PBE run on LiH (lithium hydride) (P6₃/mmc) finished: unit cell volume (Z = 2) = 37.89 Å³, volume per atom = 9.472 Å³
r2SCAN+rVV10 run on Zn₂OsCl₈ (zinc osmium chloride) (P-1) finished: unit cell volume (11 atoms) = 252.0 Å³, volume per atom = 22.91 Å³
PET-OMat-S (machine-learned potential) run on Ni7PtSi4 (I-42m) finished: unit cell volume = 309.6 Å³, number of atoms in the cell = 24
HISS run on moncheite (PtTe₂) finished: unit cell volume = 77.32 Å³, number of atoms in the cell = 3
SevenNet-0 (machine-learned potential) run on Sc₃RuAl₂ intermetallic (P4/mmm) finished: unit cell volume = 111.4 Å³, number of atoms in the cell = 6, volume per atom = 18.57 Å³
r²SCAN run on CuSbF6 (Fm-3m) finished: cell volume V (32 atoms) = 524.8 Å³
r²SCAN run on Sn₂Ge₅C (P3m1) finished: unit cell volume (8 atoms) = 179.9 Å³, volume per atom = 22.48 Å³
SevenNet-l3i5 (machine-learned potential) run on Fe₅Ge (iron germanide) (C2/m) finished: cell volume V = 141.2 Å³, number of formula units Z = 2
PBEsol run on Co₂Mn intermetallic (I4/mcm) finished: unit cell volume (12 atoms) = 129.2 Å³
r2SCAN+rVV10 run on ordered ZnTe₀.₅Se₀.₅ (P-4m2) finished: unit cell volume = 101.0 Å³, number of atoms in the cell = 4
PBEsol run on VFe₃O₆ (vanadium iron oxide) (R3) (remark: not the ground state) finished: unit cell volume (hexagonal axes, Z = 3) = 294.9 Å³, volume per atom = 9.829 Å³
PET-OMat-S (machine-learned potential) run on Bi₂WO₆ (bismuth tungsten oxide) (Aea2) finished: conventional cell volume (Z = 4) = 518.8 Å³